Calculations on a NbNi$_{3}$/GaSb (110) Schottky contact with r²SCAN yield a specific interface energy γ$_{i}$ of 0.64 J m-2.

With r²SCAN, we obtain for a ZrZn$_{2}$/AlN (0001) Schottky contact a specific interface energy γ$_{i}$ of 0.89 J m-2.